{"compound": "RbHg(OCN)3", "space_group": "Pnma", "method": "r2SCAN meta-GGA", "energy above hull [meV/atom]": 188, "cohesive energy [eV/atom]": 4.89, "density [g/cm³]": 3.55, "formation energy with spin-orbit coupling [eV/atom]": -0.626}
{"compound": "GaAlP2", "space_group": "R3m", "method": "r2SCAN meta-GGA", "remark": "signs depend on the cell's orientation", "second-harmonic coefficient (d33) [pm/V]": 28.0, "second-harmonic coefficient (d22) [pm/V]": -24.1, "second-harmonic coefficient (d31) [pm/V]": -16.7}
{"compound": "Sn3HfSSe7", "space_group": "Cm", "method": "r²SCAN+rVV10", "energy of formation [eV/atom]": -0.72}
{"compound": "Ca(HSeO3)2·H2O", "space_group": "P-1, no. 2", "method": "r2SCAN meta-GGA", "mean phonon frequency (Ca) [cm-1]": 208, "mean phonon frequency (H) [cm-1]": 1632, "mean phonon frequency (Se) [cm-1]": 245, "mean phonon frequency (O) [cm-1]": 418}
{"compound": "strontium ruthenium cadmium oxide Sr2RuCdO6", "space_group": "C2/m, no. 12", "method": "MACE-MPA-0 (machine-learned potential)", "lowest optical phonon at the zone centre (negative if imaginary) [cm⁻¹]": 63.17}
{"compound": "SnF4(001) covered by HfRu(100)", "method": "r²SCAN+rVV10 with HSE06 band edges", "remark": "this method failed a lab check: a barrier's change between two metals on one substrate", "hole barrier [eV]": 5.47}
{"compound": "gadolinium copper oxide GdCuO3", "space_group": "R-3c, no. 167", "method": "r²SCAN shifted to the HSE06 gap", "refractive index at 589 nm (across c)": 4.09, "refractive index at 589 nm (along c)": 3.86}
{"compound": "SrCu(CO3)2", "space_group": "P-1", "method": "r2SCAN meta-GGA", "elastic constant (C44) [GPa]": 26.0, "elastic constant (C55) [GPa]": 31.0, "elastic constant (C66) [GPa]": 41.1, "elastic constant (C14) [GPa]": 22.4, "elastic constant (C15) [GPa]": -11.6, "elastic constant (C16) [GPa]": -15.4}
{"compound": "Tl4TeBr2", "space_group": "I-42d", "method": "r²SCAN+rVV10", "hole mass (in the ab plane) [m_e]": 1.0, "hole mass (along c) [m_e]": 2.3}
{"compound": "copper indium titanium telluride Cu3InTiTe4", "space_group": "P21/m, no. 11", "system": "Ti monovacancy (V_Ti), in the growth that favours it most", "method": "r²SCAN+rVV10 with HSE06 band edges", "remark": "further charges may be stable; By its imaginary polar vibration the perfect crystal would distort at 0 K, and these numbers are for the undistorted form", "formation energy with Fermi level at valence band top (charge -4) [eV]": 3.69}
{"compound": "VCo3", "space_group": "Pm-3m", "system": "at 300 K", "method": "r2SCAN meta-GGA", "median free path (heat carriers) [nm]": 37, "median speed (heat carriers) [km/s]": 2.7, "median lifetime (heat carriers) [ps]": 14}
{"compound": "SrSiNbVO8", "space_group": "P3, no. 143", "method": "mBEEF", "volume [Å³/atom]": 14.2}
{"compound": "Zn2GeTe4", "space_group": "I-42m, no. 121", "system": "+1.5% uniaxial strain along [100], other dimensions held", "method": "DFT (PBEsol)", "lowest optical phonon at the zone centre (negative if imaginary) [cm⁻¹]": 52.27}
{"compound": "RbTl4Br2Cl3", "space_group": "Immm, no. 71", "method": "r²SCAN+rVV10", "quadrupole coupling size (Br) [MHz]": 4.64, "highest NQR line (Br) [MHz]": 2.53}
{"compound": "cubic strontium hafnium oxide", "method": "r2SCAN meta-GGA", "mean Bader charge (Sr) [e]": 1.65, "mean Bader charge (Hf) [e]": 2.69, "mean Bader charge (O) [e]": -1.44}
{"compound": "Hf on Cd2SeTe(110)", "method": "r²SCAN with HSE06 band edges", "remark": "this method failed a lab check: a barrier's change between two contacts on one III–V crystal; this method failed a lab check: a barrier's change between two nitrides or other such compounds on Si or Ge", "electron barrier [eV]": -0.271, "hole barrier [eV]": 1.37}